{"compound": "Cd₂Sn₂S₃Te", "space_group": "P3m1", "method": "PBE+D3(BJ)", "cell volume (8 atoms) [Å³]": 234.8}
{"compound": "Ti2SeS", "space_group": "Imm2", "method": "DFT (LDA)", "cell volume (8 atoms) [Å³]": 122.4}
{"compound": "TaV₃C", "space_group": "Pnma", "method": "DFT-PBEsol", "cell volume (20 atoms) [Å³]": 238.0, "volume per atom [Å³]": 11.90}
{"compound": "Hf₄InAlN₂", "space_group": "Amm2", "method": "PET-MAD-S 1.6 (machine-learned potential)", "cell volume (16 atoms) [Å³]": 260.3}
{"compound": "LaYO₂Te", "space_group": "I4mm", "method": "TM", "cell volume (10 atoms) [Å³]": 204.0, "volume per atom [Å³]": 20.40}
{"compound": "cubic perovskite silver niobium oxide", "method": "DFT-PBEsol", "cell volume [Å³]": 61.30, "number of atoms in the cell": 5}
{"compound": "HfV3N4", "space_group": "Cmmm", "method": "vdW-DF-C09", "cell volume [Å³]": 150.5, "number of formula units Z": 2, "volume per atom [Å³]": 9.409}
{"compound": "HfTi2Nb2N5", "space_group": "R3m", "method": "DFT-r2SCAN", "cell volume (hexagonal axes, Z = 3) [Å³]": 312.8}